Simulation summary

Formula, Space group, Case, Functional, Calculated largest eigenvalue gap in the neighborhood of the Fermi level [eV], Calculated HOMO-LUMO gap [eV], experimental value
orthorhombic SnCa2O4, #55, "Y_Ca, 1 in 8", hybrid DFT (HSE06), 3.973, 0.000, undoped SnCa2O4 (Pbam): band gap 5.05 eV